DFT results

Formula & Space group & Theory & Result \\
\hline
β-Ta$_{3}$Ge & - & r2SCAN+rVV10 & cell volume V (Z = 8) 547.5 Å³; volume per atom 17.11 Å³ \\
orthorhombic Cu$_{2}$GeS$_{3}$ & Imm2, orthorhombic & PBEsol & cell volume V (Z = 2) 215.4 Å³ \\
monoclinic Mg$_{2}$BaSb$_{2}$ & C2/c, monoclinic & PBEsol & cell volume V (Z = 4) 617.4 Å³; volume per atom 30.87 Å³ \\
orthorhombic perovskite MnNaF$_{3}$ & - & r2SCAN+U & cell volume V 252.6 Å³; number of formula units Z 4 \\